Calculated properties

compound  symmetry  case  functional  (-/0) charge transition level above the VBM [eV]  (-/0) charge transition level below the CBM [eV]
Nb2S9  P-1  Cl on S's site, site 2i at 0.4 0.09 0.21  HSE06  0.63  1.41